Calculated properties

- In8As3Sb5 (C222): PET-OMat-S (machine-learned potential) volume of the conventional unit cell 846.9 Å³, number of formula units Z 2
- Cs2Al2Sb2S (C2/m): DFT-r2SCAN unit cell volume 479.8 Å³, number of formula units Z 2
- NiIr2Cu (C2/m): DFT-r2SCAN unit cell volume 103.3 Å³, number of atoms in the cell 8
- GeSn3TeSe3 (Amm2): DFT-r2SCAN cell volume V 446.9 Å³, number of formula units Z 2, volume per atom 27.93 Å³
- KVCl6 (F-43m): DFT-HSE06 unit-cell volume (Z = 4) 973.3 Å³
- In5Ga2N7 (P31): DFT-r2SCAN unit cell volume 599.3 Å³, number of formula units Z 3, volume per atom 14.27 Å³
- wurtzite InSb (P63mc): PET-OMat-S (machine-learned potential) volume of the conventional unit cell 146.1 Å³, number of formula units Z 2
- Na2TcPb (Pbcm): DFT-r2SCAN volume of the conventional unit cell 2063 Å³, number of atoms in the cell 80
- CuIn3As2Se2 (Pm): r²SCAN+rVV10 unit cell volume 209.8 Å³, number of atoms in the cell 8
- Rb2Ge2O5 (Cc): r²SCAN+rVV10 unit cell volume 1329 Å³, number of atoms in the cell 72
- Mg2PtSi (P63/mmc): SevenNet-0 (machine-learned potential) volume of the conventional unit cell (Z = 2) 138.3 Å³
- NaBe4P3 (R-3m): rVV10 volume of the conventional unit cell (hexagonal axes) 348.7 Å³, number of formula units Z 3
- ZrSnS2Te2 (P3m1): PBE+D3(BJ) unit cell volume (Z = 1) 155.9 Å³
- diiron nickel tetraoxide (C2/m): r²SCANh volume of the conventional unit cell 577.9 Å³, number of atoms in the cell 56
- SrV2O5 (Pmmn): r²SCAN+U unit cell volume (16 atoms) 213.4 Å³
- CaRh2P2 (I4/mmm): revTPSS unit cell volume (Z = 2) 153.4 Å³, volume per atom 15.34 Å³